Computed values

r2SCAN+U predicts that FeNbO$_{4}$ (space group C2/m) has a bulk modulus of 194 GPa. r2SCAN meta-GGA gives Nb2W7In (space group P4/mmm) (no spin) a bulk modulus of 228 GPa. r2SCAN meta-GGA gives RbNaTiO$_{3}$ (space group C2/c) a bulk modulus of 68 GPa. r2SCAN meta-GGA gives Zr$_{2}$TlGe$_{2}$Te$_{2}$ (space group I4/mmm) a bulk modulus of 59 GPa.